Calculated properties

With DFT (r2SCAN), we obtain for bct Sn [#139] a cell volume V of 54.46 Å³ and a number of atoms in the cell of 2.